Calculations on Zr2AuAl (P4/mmm, #123) with r2SCAN yield a bulk modulus of 122 GPa.
With r2SCAN, we obtain for the 119Sn Mössbauer effect in Y2SnSi (Amm2, #38) an isomer shift against CaSnO3 or SnO2 (Sn) of 1.81 mm/s, a quadrupole splitting (Sn) of 1.21 mm/s, a field gradient Vzz (Sn) of -14.3 ×10²¹ V/m² and a field gradient's asymmetry (Sn) of 0.35.
Calculations on CdCuOS (P4/nmm, #129) (-1.5% (100) biaxial strain) with r2SCAN (remark: doubtful) yield an energy relative to the unstrained cell of 2.035 meV/atom.
Calculations on IrPdSb (P2_1/m, #11) with r2SCAN yield an interband ε2 (3 eV) of 14 and an interband ε2 (5 eV) of 7.6.
With r2SCAN with HSE06 band edges, we obtain for N vacancy in 4H-AlN (P63mc) (site 2a at 0 0 0.31) a transition level above valence band (+3/+2) of 0.77 eV, a transition level below conduction band (+3/+2) of 4.54 eV, a transition level above valence band (+2/+1) of 1.09 eV, a transition level below conduction band (+2/+1) of 4.22 eV, a transition level above valence band (+1/0) of 4.14 eV and a transition level below conduction band (+1/0) of 1.17 eV.
Calculations on Li2La2Rh4B (I4/mmm, #139) with r2SCAN yield a formation energy of -0.61 eV/atom.
Calculations on SrPdAu (C2/m, #12) with r2SCAN yield an interband ε2 (0.5 eV) of 18, an interband ε2 (0.75 eV) of 14, an interband ε2 (1 eV) of 13, an interband ε2 (1.25 eV) of 13, an interband ε2 (1.5 eV) of 13 and an interband ε2 (2 eV) of 14.
With r2SCAN, we obtain for Ba2Bi2O7 (C2/m) a lattice constant a of 7.340 Å, a lattice constant b of 11.43 Å, a lattice constant c of 5.850 Å, a density of 5.598 g/cm³, a mean distance to the nearest neighbour of 2.111 Å and a β of the conventional cell of 103.4 °.